Simulation summary

- SnSe₂ [I4/mcm]: r2SCAN+rVV10 conventional cell volume 304.3 Å³, number of formula units Z 4